r2SCAN + spin-orbit coupling predicts that C10H12N2 [P2_1/c] has a valence-band spin-splitting energy of 0.00 meV, a valence-band spin-splitting constant of 0.00 eV Å, a spin splitting of the conduction band of 0.00 meV and a conduction-band spin-splitting constant α of 0.00 eV Å. r2SCAN + spin-orbit coupling predicts that Hf2SeS3 [P-3m1] has a valence-band spin-splitting energy of 0.00 meV, a valence-band spin-splitting constant of 0.00 eV Å, a spin splitting of the conduction band of 0.00 meV and a conduction-band spin-splitting constant α of 0.00 eV Å. r2SCAN + spin-orbit coupling predicts that BaP2TeO8 [R32] has a valence-band spin-splitting energy of 0.00 meV, a spin splitting of the conduction band of 47 meV and a conduction-band spin-splitting constant α of 0.31 eV Å. r2SCAN + spin-orbit coupling predicts that Bi2Cu2ZrO4Se2 [I4/mmm] has a valence-band spin-splitting energy of 0.00 meV, a valence-band spin-splitting constant of 0.00 eV Å, a spin splitting of the conduction band of 0.00 meV and a conduction-band spin-splitting constant α of 0.00 eV Å. r2SCAN + spin-orbit coupling gives K2CaZr(C2O4)4·8H2O [I-4] a valence-band spin-splitting energy of 0.00 meV and a spin splitting of the conduction band of 0.00 meV. r2SCAN + spin-orbit coupling predicts that Ca2OsO6 [P42/mnm] has a valence-band spin-splitting energy of 0.00 meV, a valence-band spin-splitting constant of 0.00 eV Å, a spin splitting of the conduction band of 0.00 meV and a conduction-band spin-splitting constant α of 0.00 eV Å. r2SCAN + spin-orbit coupling predicts that Cs3Ag(PO4)2 [C2/m] has a valence-band spin-splitting energy of 0.00 meV, a valence-band spin-splitting constant of 0.00 eV Å, a spin splitting of the conduction band of 0.00 meV and a conduction-band spin-splitting constant α of 0.00 eV Å. r2SCAN + spin-orbit coupling gives C11H15ClN4O [P-1] a valence-band spin-splitting energy of 0.00 meV, a valence-band spin-splitting constant of 0.00 eV Å, a spin splitting of the conduction band of 0.00 meV and a conduction-band spin-splitting constant α of 0.00 eV Å. r2SCAN + spin-orbit coupling predicts that Tl5SbS4Cl2 [Amm2] has a valence-band spin-splitting energy of 0.00 meV and a spin splitting of the conduction band of 0.00 meV. r2SCAN + spin-orbit coupling predicts that MgSnI4 [C2/m] has a valence-band spin-splitting energy of 0.00 meV, a valence-band spin-splitting constant of 0.00 eV Å, a spin splitting of the conduction band of 0.00 meV and a conduction-band spin-splitting constant α of 0.00 eV Å. r2SCAN + spin-orbit coupling gives C13H16ClNOS [P-1] a valence-band spin-splitting energy of 0.00 meV, a valence-band spin-splitting constant of 0.00 eV Å, a spin splitting of the conduction band of 0.00 meV and a conduction-band spin-splitting constant α of 0.00 eV Å. r2SCAN + spin-orbit coupling gives C8H13Br2NO4 [P2_1] a valence-band spin-splitting energy of 15 meV, a valence-band spin-splitting constant of 0.07 eV Å and a spin splitting of the conduction band of 0.00 meV. r2SCAN + spin-orbit coupling predicts that AgScS2 [R3m] has a valence-band spin-splitting energy of 0.00 meV, a valence-band spin-splitting constant of 0.10 eV Å and a spin splitting of the conduction band of 0.00 meV. r2SCAN + spin-orbit coupling predicts that Zn3Al2Te6 [R3] has a valence-band spin-splitting energy of 5 meV and a spin splitting of the conduction band of 13 meV. r2SCAN + spin-orbit coupling predicts that K2YbCdAs2 [P-4m2] has a valence-band spin-splitting energy of 32 meV, a spin splitting of the conduction band of 0.00 meV and a conduction-band spin-splitting constant α of 0.05 eV Å. r2SCAN + spin-orbit coupling predicts that strontium selenogallate (SrGa2Se4) [I422] has a valence-band spin-splitting energy of 1 meV and a spin splitting of the conduction band of 0.00 meV. r2SCAN + spin-orbit coupling predicts that dipotassium tetrathiomolybdate (K2MoS4) [Pnma] has a valence-band spin-splitting energy of 0.00 meV, a valence-band spin-splitting constant of 0.00 eV Å, a spin splitting of the conduction band of 0.00 meV and a conduction-band spin-splitting constant α of 0.00 eV Å. r2SCAN + spin-orbit coupling gives NaSrAlF6 [Pna2_1] a valence-band spin-splitting energy of 0.00 meV and a spin splitting of the conduction band of 0.00 meV. r2SCAN + spin-orbit coupling predicts that NaAgSnCl6 [P-31c] has a valence-band spin-splitting energy of 0.00 meV, a valence-band spin-splitting constant of 0.00 eV Å, a spin splitting of the conduction band of 0.00 meV and a conduction-band spin-splitting constant α of 0.00 eV Å. r2SCAN + spin-orbit coupling gives Sr3CdPdO6 [R-3c] a valence-band spin-splitting energy of 0.00 meV, a valence-band spin-splitting constant of 0.00 eV Å, a spin splitting of the conduction band of 0.00 meV and a conduction-band spin-splitting constant α of 0.00 eV Å. r2SCAN + spin-orbit coupling predicts that Be2B24C [C222] has a valence-band spin-splitting energy of 0.00 meV and a spin splitting of the conduction band of 0.00 meV. r2SCAN + spin-orbit coupling gives LaYSe3 [Pmmn] a valence-band spin-splitting energy of 0.00 meV, a valence-band spin-splitting constant of 0.00 eV Å, a spin splitting of the conduction band of 0.00 meV and a conduction-band spin-splitting constant α of 0.00 eV Å. r2SCAN + spin-orbit coupling predicts that kotoite-type magnesium orthoborate has a valence-band spin-splitting energy of 0.00 meV, a valence-band spin-splitting constant of 0.00 eV Å, a spin splitting of the conduction band of 0.00 meV and a conduction-band spin-splitting constant α of 0.00 eV Å. r2SCAN + spin-orbit coupling gives barium nitridoborate (Ba3B2N4) [Immm] a valence-band spin-splitting energy of 0.00 meV, a valence-band spin-splitting constant of 0.00 eV Å, a spin splitting of the conduction band of 0.00 meV and a conduction-band spin-splitting constant α of 0.00 eV Å. r2SCAN + spin-orbit coupling predicts that ZnTaNbO6 [P2_12_12] has a valence-band spin-splitting energy of 11 meV and a spin splitting of the conduction band of 41 meV. r2SCAN + spin-orbit coupling gives Ba3In2P4 [C2/c] a valence-band spin-splitting energy of 0.00 meV, a valence-band spin-splitting constant of 0.00 eV Å, a spin splitting of the conduction band of 0.00 meV and a conduction-band spin-splitting constant α of 0.00 eV Å. r2SCAN + spin-orbit coupling gives TlInSn2Br6 [R3] a valence-band spin-splitting energy of 21 meV, a valence-band spin-splitting constant of 0.15 eV Å and a spin splitting of the conduction band of 110 meV. r2SCAN + spin-orbit coupling predicts that LiLa2AgO2S2 [P-4m2] has a valence-band spin-splitting energy of 0.00 meV, a valence-band spin-splitting constant of 0.12 eV Å and a spin splitting of the conduction band of 0.00 meV. r2SCAN + spin-orbit coupling predicts that BiTa7O19 [P-6c2] has a valence-band spin-splitting energy of 32 meV, a spin splitting of the conduction band of 140 meV and a conduction-band spin-splitting constant α of 0.48 eV Å. r2SCAN + spin-orbit coupling gives Li3Co2H9 [P6_3/mmc] a valence-band spin-splitting energy of 0.00 meV, a valence-band spin-splitting constant of 0.00 eV Å, a spin splitting of the conduction band of 0.00 meV and a conduction-band spin-splitting constant α of 0.00 eV Å. r2SCAN + spin-orbit coupling predicts that KLiCdS2 [P3m1] has a valence-band spin-splitting energy of 0.00 meV and a spin splitting of the conduction band of 0.00 meV. r2SCAN + spin-orbit coupling predicts that Ca2Ta2O7 [C2/m] has a valence-band spin-splitting energy of 0.00 meV, a valence-band spin-splitting constant of 0.00 eV Å, a spin splitting of the conduction band of 0.00 meV and a conduction-band spin-splitting constant α of 0.00 eV Å.